Simulation summary

1. Hf2V3Cr (R-3m): r²SCAN with spin–orbit coupling magnetocrystalline anisotropy constant 4.28 MJ/m³, magnetocrystalline energy 0.66 meV per magnetic atom, magnetic anisotropy field HK 45 T, magnetic hardness parameter 9.73, theoretical maximum energy product 11 kJ/m³, spin-only saturation magnetization μ₀M_s 0.24 T
2. AgZn2BO4 (I-42m), at 300 K: r2SCAN cubic force at classical thermal amplitudes (% of harmonic) 17, four-phonon percentage of the total scattering rate of heat-carrying phonons 13, coherences' conductivity κC as a percentage of total lattice thermal conductivity 3